First-principles data

monoclinic BaN4Nb2 in Cc, (0 1 0) surface plane, top layer N, then Nb, from the bulk band edges | HSE06 hybrid DFT | surface electron affinity (EA): 1.97 eV
Ruddlesden–Popper O10Sr4V3 | r2SCAN meta-GGA | bulk modulus: 169 GPa
TiSi on InP(001) | r²SCAN with HSE06 band edges (remark: this method failed a lab check: a barrier's change between two contacts on one III–V crystal; this method failed a lab check: a barrier's change between two nitrides or other such compounds on Si or Ge) | n-type barrier height: 0.32 eV | p-type barrier height: 1.01 eV
Heusler GeNi2Zn | r2SCAN meta-GGA | germanium 4p occupation number per atom: 3.5 | centroid of the occupied Ge 4p PDOS (E_F = 0): -4.87 eV
triclinic Ag7CuGa8S8Se8 in P1, (0 1 0) surface plane | r2SCAN meta-GGA | E_surf: 0.40 J/m^2
orthorhombic CaCuSn in Pnma | r2SCAN meta-GGA | ħω_p (intraband, unscreened): 3.86 eV | minimum unscreened plasma energy over polarizations: 3.13 eV | lowest-energy plasmon: 12.67 eV | percentage of solar radiation absorbed by an opaque slab: 48 % | visible light transmission (VLT) through a 10 nm film: 24 % | width of the hyperbolic frequency range: 0.00 eV
monoclinic GeP2Pt2S in P21 | HSE06 hybrid DFT | average volume per atom: 16.1 Å3/atom
hexagonal Ba4CuPd2Zn in P-6m2 | r²SCAN+rVV10 | calculated band gap: 0.00 eV
KLiMnI4 in I-4 | r²SCAN+U+rVV10 | mean Bader basin volume V_Bader of K: 22.9 Å³ | mean Bader basin volume V_Bader of Li: 4.0 Å³ | mean Bader basin volume V_Bader of Mn: 17.8 Å³ | mean Bader basin volume V_Bader of I: 54.9 Å³
orthorhombic CrFe11Y in Imm2 | r2SCAN meta-GGA | Y atomic magnetic moment μ(Y): -0.36 Bohr magnetons | Cr atomic magnetic moment μ(Cr): -2.97 Bohr magnetons
R-3m Ba2NF(10-14)/Pm-3m PbTiO3(100) heterojunction | r²SCAN+rVV10 with HSE06 band edges | band offset VBM(film) − VBM(substrate): 1.28 eV | band offset CBM(film) − CBM(substrate): 0.41 eV
trigonal S4Se2V2W in P3m1 | r²SCAN+rVV10 | N(E_F) with SOC: 0.17 per eV per atom
Zn2Te3O8 in C2/c | derived from HSE06, and from the study of self-trapping (r²SCAN, with the carrier's self-interaction removed), with any spin-orbit correction | calculated bandgap with any SOC correction, minus the depth of the electron polaron level: 2.00 eV
tetragonal Bi2Mg in P4/nmm | r²SCAN+rVV10 | ħω_p (intraband, unscreened): 4.56 eV | minimum unscreened plasma energy over polarizations: 1.17 eV | lowest-energy plasmon: 13.10 eV | plasmonic figure of merit −ε′/ε″ at 633 nm: 0.69 | percentage of solar radiation absorbed by an opaque slab: 32 %
cubic FeIrRhSc in F-43m, (1 1 0) surface plane, slab thickness = 6.5 Å | BLYP | electronic density of states near the Fermi level (within about 0.2 eV): 0.865 states/eV per atom | spin polarization around the Fermi energy: -13.54 % | largest atomic spin magnetic moment: 3.071 Bohr magnetons
NaInGa2Br8 in P-3 | r²SCAN+rVV10 | average electron effective mass: 0.69 mₑ
monoclinic CsLaO12P4 in P21 | r2SCAN meta-GGA | maximum longitudinal piezoelectric modulus e: 0.10 C m⁻² | maximum longitudinal piezoelectric coefficient d_33*: 1.9 pC/N | largest shear component of the piezoelectric strain tensor: 5.5 pC/N | magnitude of the hydrostatic piezoelectric strain constant: 0.3 pC/N | longitudinal g_max: 34.6 mV m/N | max. thickness-mode k²: 0.2 %
orthorhombic Sc2Se3 in Fddd | HSE06 + SOC | ratio of a-axis electrical conductivity to relaxation time at 600 K without doping: 2.3e-05 ×10¹⁸ per Ω m s | ratio of a-axis electrical conductivity to relaxation time at 900 K without doping: 0.0030 ×10¹⁸ per Ω m s | σ_b/τ (undoped, 600 K): 2.4e-05 ×10¹⁸ per Ω m s | σ_b/τ (undoped, 900 K): 0.0030 ×10¹⁸ per Ω m s | ratio of c-axis electrical conductivity to relaxation time at 600 K without doping: 2.3e-05 ×10¹⁸ per Ω m s | ratio of c-axis electrical conductivity to relaxation time at 900 K without doping: 0.0028 ×10¹⁸ per Ω m s
triclinic BaGa2S6Si in P1, temperature: 50 | HSE06 hybrid DFT | largest eigenvalue of the κ_l tensor at 50 K (HSE06 + BTE): 5.53 W/m-K | average isotopically pure lattice thermal conductivity at 50 K (BTE, HSE06): 5.05 W/m-K | relative contribution of four-phonon processes to the scattering of heat-carrying modes at 50 K, from the Boltzmann transport equation with HSE06: 3.0 % | Λ at κ_cum/κ_L = 0.5 (HSE06 phonon BTE, 50 K): 202.1 nm | κ_L along a at 50 K (HSE06, BTE): 4.85 W/m-K | κ_lat along the b axis at 50 K from the phonon Boltzmann equation in HSE06: 5.32 W/m-K
orthorhombic BaCo2S3 in Cmcm | r2SCAN meta-GGA | absolute value of the nuclear quadrupole coupling constant of cobalt: 33.4 MHz | highest pure quadrupole resonance frequency of cobalt: 7.04 MHz
NiTi3S6 in R-3 | r2SCAN meta-GGA | bulk modulus: 67 GPa
trigonal HfPtSSe3 in P3m1, 3 GPa | v2-sregTM | electronic density of states near the Fermi level (within about 0.2 eV): 0.095 states/eV per atom
orthorhombic AuBa2Cu3 in Fmmm | r2SCAN meta-GGA | C44: 21.1 GPa | C55: 22.6 GPa | C66: 23.1 GPa
monoclinic CuKTe3Zr in P21/m | r²SCAN+rVV10 | N(E_F) with SOC: 0.02 per eV per atom
tetragonal In2Se2Te in I41md, Te_i center | HSE06 hybrid DFT | (0/2+) CTL above the VBM: 0.47 eV | (0/2+) CTL below the CBM: 1.73 eV
orthorhombic CuIr2La2Si3 in Amm2 | r2SCAN meta-GGA | principal component of the electric field gradient at the copper site: 9.67 ×10²¹ V/m² | EFG asymmetry parameter η at the Cu site: 0.14 | absolute value of the nuclear quadrupole coupling constant of copper: 51.4 MHz | highest pure quadrupole resonance frequency of copper: 25.8 MHz
ReTe2Cl12 in P-1 | r²SCAN+rVV10 | elastic shear modulus: 6.5 GPa | Young's modulus (Y): 17.1 GPa | negative ratio of transverse to axial strain: 0.31 | ρ_calc: 3.56 g/cc | bulk modulus: 14.5 GPa | universal anisotropy: 1.7
tetragonal BeHgTe2 in P-4m2 | HSE06 hybrid DFT | high-frequency dielectric constant: 8.83 | refractive index: 2.97 | linear birefringence: 0.063 | normal-incidence reflectance below the band gap: 0.246 | electronic part of the polarisability (α_el): 19.4 Å³ per formula unit
tetragonal AgAlBaMg2 in I4mm | SOGGA | formation energy per atom: -0.12 eV atom⁻¹
rhombohedral C2Mn2Ta in R-3m, double counting: fixed, bands: r2scan, kelvin: 600 | r²SCAN+DMFT at 600 K with a fixed double counting, paramagnetic | DMFT spectral gap in the paramagnetic state: 0.0 eV | max. local √⟨m_z²⟩ (DMFT): 2.25 Bohr magnetons
Y4N3 in R-3m | r²SCAN+rVV10 | number of electrons outside the atoms per formula unit: 0.65
trigonal Ge2MgO8Sr3 in P-3m1 | r2SCAN meta-GGA | splitting of the top two valence bands: 0.08 eV